IrMnO6Pt (P-31c, No. 163) was studied in r2SCAN meta-GGA, where its average local spin moment of manganese inside atom-centered spheres equals 3.76 μB.